Simulation summary

| Compound | Functional | Remark | Harmonic lattice specific heat CV at 100 K [J g⁻¹ K⁻¹] | Harmonic lattice specific heat CV at 150 K [J g⁻¹ K⁻¹] | Harmonic lattice specific heat CV at 200 K [J g⁻¹ K⁻¹] | Harmonic lattice specific heat CV at 250 K [J g⁻¹ K⁻¹] | Harmonic lattice specific heat CV at 300 K [J g⁻¹ K⁻¹] | Harmonic lattice specific heat CV at 400 K [J g⁻¹ K⁻¹] |
|---|---|---|---|---|---|---|---|---|
| glassy W57Cu43 (at.%) | DFT-r2SCAN | a learned potential made the glass; the alloy has partly unmixed; some cells are partly ordered | 0.129 | 0.157 | 0.169 | 0.176 | 0.180 | 0.184 |